1. Ir5Pt intermetallic (Cmmm): vdW-DF2 unit cell volume (Z = 2) 192.9 Å³
2. alpha-silver gallium oxide (R-3m): DFT (LDA) unit cell volume (hexagonal axes, Z = 3) 140.0 Å³